DFT results

[r²SCAN] tetragonal CrCuNi2 in P4/mmm: C11 = 305 GPa, C12 = 70.0 GPa, C13 = 150 GPa, C33 = 271 GPa, C44 = 139 GPa, C66 = 54.5 GPa